Formula & Symmetry & Functional & Convex hull distance ΔE$_{hull}$ [meV/atom] & Cohesive energy E$_{c}$ [eV per atom] & Mass density [g/cm^3] \\
\hline
ordered K$_{2}$Ge$_{0.5}$Si$_{0.5}$Se$_{3}$ & P1 & r2SCAN+rVV10 & 1 & 3.47 & 3.33 \\